DFT results

trigonal Mg<sub>2</sub>Zn<sub>4</sub>Se<sub>3</sub>Te<sub>3</sub> [P3m1] by r2SCAN+rVV10 => E<sub>form</sub> -0.8 eV/atom